{"compound": "Ga2In2P3As", "space_group": "Fmm2", "method": "GFN1-xTB (tight binding)", "cell volume V (32 atoms) [Å³]": 773.9, "volume per atom [Å³]": 24.18}